Calculated properties

formula  symmetry  method  result
tetragonal Ag4Mg3Ti  #123  DFT (r2SCAN)  unit cell volume 142.4 Å³; number of atoms in the cell 8; volume per atom 17.80 Å³
Pd5Ag2Sn  I4/mmm  DFT (r2SCAN)  conventional cell volume (16 atoms) 256.3 Å³